First-principles data

HSE06 predicts that TiMo2SiC4 (P3m1) has a cell volume V (8 atoms) of 96.63 Å³.
r2SCAN gives orthorhombic Ca₂NiIrN₂ (Pmmm) a cell volume V of 93.54 Å³, a number of atoms in the cell of 6 and a volume per atom of 15.59 Å³.
vdW-DF3-opt1 predicts that tetragonal Tl₂TeCl₄I₂ (I4/m) has a cell volume V (18 atoms) of 563.5 Å³ and a volume per atom of 31.30 Å³.
r²SCAN+rVV10 gives orthorhombic Ca₃LaTe₄ (Cmmm) a cell volume V of 516.6 Å³, a number of atoms in the cell of 16 and a volume per atom of 32.29 Å³.